{"formula": "Ba3MnHf2O9", "sg": "P-3m1", "xc": "r²SCAN+U", "compression modulus [GPa]": 170}
{"formula": "(1 1 0)-oriented half-Heusler MgCuBi surface", "sg": "F4̄3m, cubic", "case": "terminated by MgCuBi over MgCuBi", "xc": "r²SCAN", "E_surf [J m-2]": 0.69}
{"formula": "HfAgSi", "sg": "P6̄m2, hexagonal", "xc": "mBEEF", "E_form [eV/atom]": -0.21}
{"formula": "Ba₂MgH₆", "sg": "P3̄m1, trigonal", "case": "electrons", "xc": "HSE06 with spin–orbit coupling", "Seebeck coefficient S at room temperature and doping concentration 1e+18 cm⁻³ [uV/K]": -485, "Seebeck coefficient S at room temperature and doping concentration 1e+19 cm⁻³ [uV/K]": -293, "Seebeck coefficient S at room temperature and doping concentration 1e+20 cm⁻³ [uV/K]": -135, "Seebeck coefficient S at room temperature and doping concentration 1e+21 cm⁻³ [uV/K]": -55}
{"formula": "Sc₄PS₄", "sg": "I4/m, tetragonal", "xc": "r²SCAN", "imaginary dielectric function ε2 (interband only) at 0.5 eV": 5.0, "imaginary dielectric function ε2 (interband only) at 0.75 eV": 2.2, "imaginary dielectric function ε2 (interband only) at 1 eV": 1.3, "imaginary dielectric function ε2 (interband only) at 1.25 eV": 1.6, "imaginary dielectric function ε2 (interband only) at 1.5 eV": 3.3, "imaginary dielectric function ε2 (interband only) at 2 eV": 4.7}
{"formula": "(1 0 2̄)-oriented CuNbTe₂ surface", "sg": "P2₁/m, monoclinic", "case": "terminated by Te (out of CuTe) over Cu (out of CuTe) and Nb", "xc": "r²SCAN", "vacuum work function [eV]": 4.40}
{"formula": "SrRuTeO₆", "sg": "P312, trigonal", "case": "20 GPa", "xc": "TPSSh", "maximum local spin moment [μ_B]": 1.469}
{"formula": "Ba₅Ge₂N₆", "sg": "C2/c, monoclinic", "xc": "r²SCAN", "ΔE_hull [meV per atom]": 7, "cohesive energy (E_coh) [eV/atom]": 4.31, "volumetric mass density [g/cm³]": 5.78}